Calculated properties

manganese iodide (space group P3̄m1, trigonal)
functional: r²SCAN+rVV10
net magnetic moment: 0.00 μB/formula unit

Ga₂Co₃Mg (space group P4/mmm, tetragonal)
functional: r2SCAN meta-GGA
net magnetic moment: 0.00 μB/formula unit

rubidium thulium double tungstate (space group P3̄m1, trigonal)
functional: HSE06 hybrid DFT
remark: 4f moments left out
net magnetic moment: 0.00 μB/formula unit

TiSiS (space group P4/nmm, tetragonal)
functional: r2SCAN meta-GGA
net magnetic moment: 0.00 μB/formula unit

Cs2NaInBi2 (space group Ibam)
functional: HSEsol
net magnetic moment: 0.00 μB/formula unit

Tl2RhCl6 (space group R-3)
functional: r²SCAN+rVV10
net magnetic moment: 0.94 μB/formula unit

TlAu₃Na₂ (space group R3̄m, rhombohedral)
functional: DFT (PBE)
net magnetic moment: 0.00 μB/formula unit

Pb₃Fe₂Mn (space group Cmmm, orthorhombic)
functional: DFT (PBEsol)
remark: another spin order may be lower
net magnetic moment: 6.59 μB/formula unit

MoP₂O₆ (space group C2/c, monoclinic)
functional: r²SCAN+U
remark: the magnetic order is undecided
net magnetic moment: 3.00 μB/formula unit

VBiSe₄ (space group P6̄m2, hexagonal)
functional: r²SCAN+rVV10
remark: another spin order may be lower
net magnetic moment: 1.05 μB/formula unit

Ir₂FeCr (space group P2/m, monoclinic)
functional: OFR2
remark: doubtful; another spin order may be lower
net magnetic moment: 1.43 μB/formula unit

AuKRbSb (space group Pmmn, orthorhombic)
functional: r²SCAN+rVV10
net magnetic moment: 0.00 μB/formula unit

SnLiP₃O₉ (space group P1̄, triclinic)
functional: r2SCAN meta-GGA
net magnetic moment: 0.00 μB/formula unit

NiCo₂Mo (space group Pmm2, orthorhombic)
functional: RPBE
remark: another spin order may be lower
net magnetic moment: 2.30 μB/formula unit

In₄Zn₂HgSe₉ (space group C2, monoclinic)
functional: r²SCAN+rVV10
net magnetic moment: 0.00 μB/formula unit

C12H12Br4CuN2 (space group P-1)
functional: r²SCAN+rVV10
net magnetic moment: 1.00 μB/formula unit

RuYLiH₆ (space group F4̄3m, cubic)
functional: r2SCAN meta-GGA
net magnetic moment: 0.00 μB/formula unit

MnCoLi2 (space group P4/mmm)
functional: HSE06 hybrid DFT
remark: another spin order may be lower
net magnetic moment: 6.04 μB/formula unit

Mn₄MgLi₃SiAs₃ (space group P4mm, tetragonal)
functional: r2SCAN meta-GGA
net magnetic moment: 0.00 μB/formula unit

Pa₂FeNiO₈ (space group I4̄, tetragonal)
functional: r²SCAN+U
net magnetic moment: 2.00 μB/formula unit

Fe3Au (space group Pm-3m)
functional: DFT-LDA
net magnetic moment: 7.20 μB/formula unit

AgTbBaTe₃ (space group Cmcm, orthorhombic)
functional: r2SCAN meta-GGA
remark: 4f moments left out
net magnetic moment: 0.00 μB/formula unit

PbGa₃Cd₂Ba₅ (space group P6̄m2, hexagonal)
functional: r2SCAN meta-GGA
net magnetic moment: 0.00 μB/formula unit

PbAu₂Pa (space group Fm3̄m, cubic)
functional: DFT (PBE)
net magnetic moment: 0.00 μB/formula unit

TcLaSi (space group Pnma, orthorhombic)
functional: r2SCAN meta-GGA
net magnetic moment: 0.00 μB/formula unit

Ba2La3Sb3As (space group P63/mcm)
functional: r2SCAN meta-GGA
remark: the magnetic order is undecided
net magnetic moment: 0.69 μB/formula unit

Cu₂Mg₃P₃O₁₂ (space group C2/c, monoclinic)
functional: r2SCAN meta-GGA
net magnetic moment: 0.00 μB/formula unit

NaC₂O₂ (space group Immm, orthorhombic)
functional: HSE06 hybrid DFT
net magnetic moment: 0.00 μB/formula unit

calcium scandate (space group Fd3̄m, cubic)
functional: r²SCAN+rVV10
net magnetic moment: 0.00 μB/formula unit

CoPd2In2 (space group P3m1)
functional: HSE06 hybrid DFT
remark: another spin order may be lower
net magnetic moment: 2.04 μB/formula unit

LiZnAuBr4 (space group Pc)
functional: r²SCAN+rVV10
net magnetic moment: 0.00 μB/formula unit

TiGeSi (space group Cmcm)
functional: DFT (PBEsol)
net magnetic moment: 0.00 μB/formula unit